Simulation summary

[PET-MAD, by classical dynamics] AgScSe₂ (R3m, #160), element: Ag, temperature: 400, vacancies: 2 (remark: the mean slope of a curved Arrhenius plot, from simulated cells that differ widely): Ag diffusion activation energy Ea (2% of Ag sites vacant, MD with a universal MLIP) = -0.09 eV